Computed values

crystal  space group  system  theory  RPBE-calculated carbon adsorption energy ΔE_C* [eV]
U5Ge4  P63/mcm  (10-10) surface  RPBE  1.30